Computed values

Compound  Symmetry  Functional  Result
CuAu₅Al₄  Immm  r²SCAN  plasma energy ħω_p 6.57 eV; Fermi-surface rms average of v_F 11.1 ×10⁵ m/s; interconnect figure of merit ρλ 13.0 ×10⁻¹⁶ Ω m²; ω_p,min 5.67 eV; ħω_p (max) 7.74 eV; ρλ product along the best axis 9.62 ×10⁻¹⁶ Ω m²
YZn2Al3  C2/m  r²SCAN  plasma energy ħω_p 4.50 eV; Fermi-surface rms average of v_F 6.32 ×10⁵ m/s; interconnect figure of merit ρλ 16.9 ×10⁻¹⁶ Ω m²; ω_p,min 3.43 eV; ħω_p (max) 5.05 eV; ρλ product along the best axis 13.9 ×10⁻¹⁶ Ω m²
PuAl₄  Imma  r²SCAN  plasma energy ħω_p 1.72 eV; Fermi-surface rms average of v_F 1.82 ×10⁵ m/s; interconnect figure of merit ρλ 35.3 ×10⁻¹⁶ Ω m²; ω_p,min 1.57 eV; ħω_p (max) 1.96 eV; ρλ product along the best axis 30.1 ×10⁻¹⁶ Ω m²
Cr₅Fe₃  Cmmm  r²SCAN  plasma energy ħω_p 1.99 eV; Fermi-surface rms average of v_F 2.22 ×10⁵ m/s; interconnect figure of merit ρλ 29.6 ×10⁻¹⁶ Ω m²; ω_p,min 1.12 eV; ħω_p (max) 2.69 eV; ρλ product along the best axis 15.6 ×10⁻¹⁶ Ω m²
YAg₄Ga₂  Cmmm  r²SCAN  plasma energy ħω_p 5.91 eV; Fermi-surface rms average of v_F 7.39 ×10⁵ m/s; interconnect figure of merit ρλ 11.2 ×10⁻¹⁶ Ω m²; ω_p,min 5.37 eV; ħω_p (max) 6.26 eV; ρλ product along the best axis 10.3 ×10⁻¹⁶ Ω m²
Pd3Au3Zn2  P-62m  r²SCAN  plasma energy ħω_p 6.38 eV; Fermi-surface rms average of v_F 9.50 ×10⁵ m/s; interconnect figure of merit ρλ 11.9 ×10⁻¹⁶ Ω m²; ω_p,min 6.27 eV; ħω_p (max) 6.58 eV; ρλ product along the best axis 10.5 ×10⁻¹⁶ Ω m²
Ca₂IrCu₂  C2/c  r²SCAN  plasma energy ħω_p 3.23 eV; Fermi-surface rms average of v_F 4.40 ×10⁵ m/s; interconnect figure of merit ρλ 22.2 ×10⁻¹⁶ Ω m²; ω_p,min 2.86 eV; ħω_p (max) 3.81 eV; ρλ product along the best axis 16.6 ×10⁻¹⁶ Ω m²
MnCoSn4  I422  r²SCAN  plasma energy ħω_p 2.16 eV; Fermi-surface rms average of v_F 3.81 ×10⁵ m/s; interconnect figure of merit ρλ 44.3 ×10⁻¹⁶ Ω m²; ω_p,min 1.77 eV; ħω_p (max) 2.33 eV; ρλ product along the best axis 40.5 ×10⁻¹⁶ Ω m²
YGaSn  I4₁md  r²SCAN  plasma energy ħω_p 4.13 eV; Fermi-surface rms average of v_F 6.16 ×10⁵ m/s; interconnect figure of merit ρλ 18.8 ×10⁻¹⁶ Ω m²; ω_p,min 3.94 eV; ħω_p (max) 4.49 eV; ρλ product along the best axis 17.1 ×10⁻¹⁶ Ω m²
ZrNi₉In₂  R3̄m  r²SCAN  plasma energy ħω_p 3.22 eV; Fermi-surface rms average of v_F 2.54 ×10⁵ m/s; interconnect figure of merit ρλ 13.5 ×10⁻¹⁶ Ω m²; ω_p,min 3.14 eV; ħω_p (max) 3.38 eV; ρλ product along the best axis 11.5 ×10⁻¹⁶ Ω m²
MgAl5  P-6m2  r²SCAN  plasma energy ħω_p 9.41 eV; Fermi-surface rms average of v_F 12.5 ×10⁵ m/s; interconnect figure of merit ρλ 7.34 ×10⁻¹⁶ Ω m²; ω_p,min 9.06 eV; ħω_p (max) 9.58 eV; ρλ product along the best axis 6.93 ×10⁻¹⁶ Ω m²
Ti₄VS₈  R3̄m  r²SCAN  plasma energy ħω_p 2.06 eV; Fermi-surface rms average of v_F 2.92 ×10⁵ m/s; interconnect figure of merit ρλ 37.3 ×10⁻¹⁶ Ω m²; ω_p,min 1.01 eV; ħω_p (max) 2.42 eV; ρλ product along the best axis 27.2 ×10⁻¹⁶ Ω m²
MgRh5Zn4  P4/mmm  r²SCAN  plasma energy ħω_p 6.72 eV; Fermi-surface rms average of v_F 7.14 ×10⁵ m/s; interconnect figure of merit ρλ 8.00 ×10⁻¹⁶ Ω m²; ω_p,min 5.81 eV; ħω_p (max) 7.13 eV; ρλ product along the best axis 7.05 ×10⁻¹⁶ Ω m²
Sr₃Rh₄As₄  I4̄3m  r²SCAN  plasma energy ħω_p 2.44 eV; Fermi-surface rms average of v_F 2.23 ×10⁵ m/s; interconnect figure of merit ρλ 21.7 ×10⁻¹⁶ Ω m²
CaIr₂As₂  P4/nmm  r²SCAN  plasma energy ħω_p 3.83 eV; Fermi-surface rms average of v_F 5.42 ×10⁵ m/s; interconnect figure of merit ρλ 19.3 ×10⁻¹⁶ Ω m²; ω_p,min 1.97 eV; ħω_p (max) 4.49 eV; ρλ product along the best axis 14.4 ×10⁻¹⁶ Ω m²
NbWCo  Fddd  r²SCAN  plasma energy ħω_p 2.68 eV; Fermi-surface rms average of v_F 1.95 ×10⁵ m/s; interconnect figure of merit ρλ 14.7 ×10⁻¹⁶ Ω m²; ω_p,min 2.09 eV; ħω_p (max) 3.16 eV; ρλ product along the best axis 11.2 ×10⁻¹⁶ Ω m²
Ta₃SiC  Cmcm  r²SCAN  plasma energy ħω_p 3.94 eV; Fermi-surface rms average of v_F 4.55 ×10⁵ m/s; interconnect figure of merit ρλ 16.1 ×10⁻¹⁶ Ω m²; ω_p,min 3.27 eV; ħω_p (max) 4.91 eV; ρλ product along the best axis 12.7 ×10⁻¹⁶ Ω m²
Ba3Ag2Al7  R-3m  r²SCAN  plasma energy ħω_p 4.15 eV; Fermi-surface rms average of v_F 6.06 ×10⁵ m/s; interconnect figure of merit ρλ 18.2 ×10⁻¹⁶ Ω m²; ω_p,min 3.90 eV; ħω_p (max) 4.27 eV; ρλ product along the best axis 17.5 ×10⁻¹⁶ Ω m²
Zr4GeP2  Cmcm  r²SCAN  plasma energy ħω_p 2.21 eV; Fermi-surface rms average of v_F 3.45 ×10⁵ m/s; interconnect figure of merit ρλ 36.5 ×10⁻¹⁶ Ω m²; ω_p,min 1.82 eV; ħω_p (max) 2.56 eV; ρλ product along the best axis 27.1 ×10⁻¹⁶ Ω m²
Ho₂FeGa₈  P4/mmm  r²SCAN  plasma energy ħω_p 3.66 eV; Fermi-surface rms average of v_F 5.38 ×10⁵ m/s; interconnect figure of merit ρλ 21.3 ×10⁻¹⁶ Ω m²; ω_p,min 3.55 eV; ħω_p (max) 3.72 eV; ρλ product along the best axis 20.5 ×10⁻¹⁶ Ω m²
Zr₂V₄Sn₃C₃  C2/c  r²SCAN  plasma energy ħω_p 1.92 eV; Fermi-surface rms average of v_F 1.98 ×10⁵ m/s; interconnect figure of merit ρλ 29.3 ×10⁻¹⁶ Ω m²; ω_p,min 1.06 eV; ħω_p (max) 2.26 eV; ρλ product along the best axis 21.7 ×10⁻¹⁶ Ω m²
Ni₂Rh₇  P3̄1m  r²SCAN  plasma energy ħω_p 4.38 eV; Fermi-surface rms average of v_F 2.81 ×10⁵ m/s; interconnect figure of merit ρλ 8.10 ×10⁻¹⁶ Ω m²; ω_p,min 3.34 eV; ħω_p (max) 4.82 eV; ρλ product along the best axis 7.05 ×10⁻¹⁶ Ω m²
BaAg₃Ge  I4mm  r²SCAN  plasma energy ħω_p 3.41 eV; Fermi-surface rms average of v_F 5.38 ×10⁵ m/s; interconnect figure of merit ρλ 25.1 ×10⁻¹⁶ Ω m²; ω_p,min 3.20 eV; ħω_p (max) 3.78 eV; ρλ product along the best axis 21.7 ×10⁻¹⁶ Ω m²
Y₂Zn₂Te  R3̄m  r²SCAN  plasma energy ħω_p 3.22 eV; Fermi-surface rms average of v_F 3.50 ×10⁵ m/s; interconnect figure of merit ρλ 18.9 ×10⁻¹⁶ Ω m²; ω_p,min 2.54 eV; ħω_p (max) 3.52 eV; ρλ product along the best axis 16.1 ×10⁻¹⁶ Ω m²